First-principles data

Formula & Space group & Case & Method & S (600 K, doping 1e+18 cm⁻³) [μV K⁻¹] & S (600 K, doping 1e+19 cm⁻³) [μV K⁻¹] & S (600 K, doping 1e+20 cm⁻³) [μV K⁻¹] & S (600 K, doping 1e+21 cm⁻³) [μV K⁻¹] \\
\hline
hexagonal ScAgSn & P-62m & p-type carriers & HSE06 + spin-orbit coupling & -15 & -15 & -13 & 39 \\
orthorhombic KNa2AuO2 & Pnnm & free carriers (electrons) & r2SCAN + spin-orbit coupling & -721 & -523 & -326 & -144 \\